Calculated properties

1. ThIrZn (P-62m): r²SCAN magnetic moment 0.00 μB per formula unit
2. GdCuSb (P63/mmc): PBEsol (remark: another spin order may be lower) magnetic moment 7.36 μB per formula unit
3. SrTi2O5 (Pmmn): HSE06 magnetic moment 0.00 μB per formula unit
4. Sr2Au3P2I (R-3m): PBE magnetic moment 0.00 μB per formula unit
5. WCrTe4 (P-6m2): LDA (remark: other calculations of this phase find no net moment) magnetic moment 1.79 μB per formula unit
6. Ba13Au14As14 (P-3): r²SCAN magnetic moment 0.00 μB per formula unit
7. CaCu2Si2 (I4/mmm): r²SCAN magnetic moment 0.00 μB per formula unit
8. Co7Ge3 (C2/m): r²SCAN magnetic moment 9.97 μB per formula unit
9. Cs2HgO2 (I4/mmm): r²SCAN magnetic moment 0.00 μB per formula unit
10. RhPdNiAl (F-43m): LDA (remark: other calculations of this phase find no net moment) magnetic moment 0.62 μB per formula unit
11. Ti3Pd4In2 (P-3m1): HSE06 (remark: another spin order may be lower) magnetic moment 2.39 μB per formula unit
12. CaAl2C2 (P-3m1): PBE magnetic moment 0.00 μB per formula unit
13. Li4Sr3Si2N6 (C2/m): r²SCAN magnetic moment 0.00 μB per formula unit
14. rhombohedral LaNiO3: r2SCAN+U magnetic moment 1.0 μB per formula unit
15. Y13Sc3 (Amm2): r²SCAN magnetic moment 10.90 μB per formula unit
16. Rh13Cu3 (Amm2): r²SCAN magnetic moment 0.00 μB per formula unit